formula; space group; case; theory; remark; result; expt.
Cu3Zn7; C2/m; -; r2SCAN meta-GGA; -; "Cu 3d PDOS at E_F (states/eV/Cu atom) 0.051; Zn 3d PDOS at E_F (states/eV/Zn atom) 0.005"; -
MgCdSSe; Pm; (010)-oriented surface, 6.2 Å film; HSE06 hybrid DFT; -; surface electron affinity (EA) 3.39 eV; -
Ba2TaNbO7; Amm2; -; SevenNet-l3i5 (machine-learned potential); -; heat of formation -2.91 eV atom⁻¹; -
WPt12Sn3; P4/mmm; -; r2SCAN meta-GGA; -; "resistivity × MFP, worst axis 47.9 ×10⁻¹⁶ Ω m²; transport spin polarization P_t 26 %"; -
CoIn2Te4; I-42m; -; r²SCAN+rVV10; -; "number of electrons in occupied 3d states per Co atom 7.6; normalized first moment of the occupied Co 3d projected density of states about the VBM -2.41 eV; number of electrons in occupied 5s states per In atom 1.1; normalized first moment of the occupied In 5s projected density of states about the VBM -5.85 eV; number of electrons in occupied 5p states per In atom 1.7; number of electrons in occupied 5s states per Te atom 1.7"; -
La2CuTe4; P21; Vac_Cu^0; r²SCAN+rVV10; -; net moment change per monovacancy (ΔM_vac) 0.00 Bohr magnetons; -
Ba6PtAs2; C2/m; -; r²SCAN+rVV10; -; "second-order elastic constant C11 17.9 GPa; second-order elastic constant C12 8.8 GPa; second-order elastic constant C13 13.3 GPa; second-order elastic constant C22 32.1 GPa; second-order elastic constant C23 7.7 GPa; second-order elastic constant C33 19.7 GPa"; -
ScPd2Cu; P4/mmm; -; r2SCAN meta-GGA; -; "number of electrons in occupied 3d states per Sc atom 1.8; Sc 3d-band center vs. E_F (occupied states) -3.69 eV; number of electrons in occupied 4d states per Pd atom 9.3; Pd 4d-band center vs. E_F (occupied states) -4.16 eV; number of electrons in occupied 3d states per Cu atom 9.7; Cu 3d-band center vs. E_F (occupied states) -3.52 eV"; -
CdPdPt2O6; Cmmm; -; r2SCAN meta-GGA; -; "pressure coefficient of the band gap dE_g/dP 15.2 meV/GPa; computed hydrostatic deformation potential of the gap (dE_g/dlnV) -3.23 eV; computed volume deformation potential of the minimum direct band gap -3.29 eV; bulk modulus 213 GPa"; -
LaPdSb3; Pbcm; -; r²SCAN+rVV10; -; incompressibility 75 GPa; -
Cs4H2BrCl; P2/m; -; r²SCAN+rVV10; -; "energy above the hull (EAH) 37 meV atom⁻¹; E_coh 2.54 eV atom⁻¹; mass density 3.58 g cm⁻³"; -
Sc2NiGe2; C2/m; -; r2SCAN meta-GGA; -; magnetization M 0.12 μB/atom; -
MgTi4; Immm; -; r2SCAN meta-GGA; -; "number of electrons in occupied 3d states per Ti atom 3.0; Ti 3d-band center vs. E_F (occupied states) -1.10 eV"; -
Sc2InAlN4; Cmmm; -; DFT (PBEsol); -; heat of formation -1.22 eV atom⁻¹; -
Na2HgSiS3Se; Cm; -; DFT (PBEsol); -; heat of formation -0.76 eV atom⁻¹; -
ordered V2In0.5Ga0.5; C2/m; -; DFT (PBEsol); -; heat of formation -0.08 eV atom⁻¹; -
Ba3Hf2O5S2; I4/mmm; -; r²SCAN + spin-orbit coupling; -; "spin-orbit-induced spin splitting in the valence band 0.00 meV; coefficient α of the SOC-induced valence-band spin splitting 0.00 eV Å; conduction band spin-splitting energy 0.00 meV; conduction-band spin-splitting constant α 0.00 eV Å"; -
AgV4S8; F-43m; -; r2SCAN meta-GGA; -; mean atomic volume 18.4 Å^3/atom; -
ScCoB4; Pbam; -; r2SCAN meta-GGA; -; "real permittivity ε′ at 633 nm 6.2; ε_2 at 633 nm 16"; -
moganite (SiO2); -; O_i; r²SCAN with HSE06 band edges; -; "(0/+) level relative to the valence band maximum 1.02 eV; (0/+) level's depth below the conduction band minimum 6.75 eV; (-/0) level relative to the valence band maximum 3.80 eV; (-/0) level's depth below the conduction band minimum 3.98 eV; (2-/-) level relative to the valence band maximum 4.74 eV; (2-/-) level's depth below the conduction band minimum 3.04 eV"; -
NaLaW2O8; I-4; -; r2SCAN meta-GGA; -; E_g (r2SCAN, no SOC) 4.63 eV; NaLaW2O8 (I41/a): optical gap 4.07 eV (powder, UV absorption spectroscopy)
RbTlGeOSeS; C2/m; -; r²SCAN+rVV10; -; "Ge-site V_zz 9.35 ×10²¹ V/m²; asymmetry parameter of the electric field gradient at Ge 0.29; absolute value of the nuclear quadrupole coupling constant of germanium 44.3 MHz; highest NQR transition frequency for Ge 7.33 MHz; O-site V_zz -9.07 ×10²¹ V/m²; asymmetry parameter of the electric field gradient at O 0.95"; -
RbAg3Br6; P1; -; r²SCAN+rVV10; -; "Ag 4d PDOS at E_F (states/eV/Ag atom) 0.13; Br 4p PDOS at E_F (states/eV/Br atom) 0.17"; -
Co2Pt; Cmcm; -; r2SCAN meta-GGA; metallic, and in good metals electrons carry most of the heat; "B/G 2.66; speed of sound (longitudinal) 4.99 km s⁻¹; shear-wave speed c_s 2.50 km s⁻¹; Debye velocity 2.80 km s⁻¹; Debye temperature T_D 360 K; minimal lattice thermal conductivity (k_min) 1.0 W/(m K)"; -
NbMoSi4P8; Pm; -; r²SCAN+D4; -; magnetization M 0.00 μB/atom; -
K3AlAs2; P-1; H_i, in the growth that favours it most; r²SCAN+rVV10 with HSE06 band edges; further charges may be stable; formation energy with the Fermi level at midgap 0.39 eV; -
cubic ScRh3 (100)/tetragonal ZrO2 (001) interface; -; -; r²SCAN+rVV10; -; "shortest interfacial contact distance 2.01 angstrom; interface dipole barrier 0.34 eV"; -
tetragonal CuGaTe2 (110)/rhombohedral RbTbSe2 (10-14) interface; -; -; r²SCAN+rVV10; -; "work of separation W_sep 0.42 J m⁻²; shortest interfacial contact distance 2.44 angstrom; interface dipole barrier 1.06 eV"; -
Y2CoNi3P4; P-4m2; -; r2SCAN meta-GGA; -; heat of formation -1.04 eV atom⁻¹; -
TiTaCrMn; F-43m; -; r2SCAN meta-GGA; -; "interband ε_2 at 0.5 eV 26; interband ε_2 at 0.75 eV 18; interband ε_2 at 1 eV 10; interband ε_2 at 1.25 eV 13; interband ε_2 at 1.5 eV 16; interband ε_2 at 2 eV 22"; -
chalcopyrite AgAlSe2; -; Al_Se; r²SCAN with HSE06 band edges; -; "zero-phonon line for hole capture in charge state 0 1.24 eV; relaxation energy for hole capture in charge state 0 0.48 eV; ⟨ħω⟩ (h⁺ capture, initial q = 0) 15 meV; classical hole capture barrier (q = 0) 0.30 eV; PL band maximum ħω_max for radiative capture of a VBM hole in charge state 0 0.76 eV; emission bandwidth at room temperature for hole capture by a center of charge 0 0.38 eV"; -
Al2PSb; Cm; -; evGW0@r²SCAN; -; computed band gap 1.67 eV; -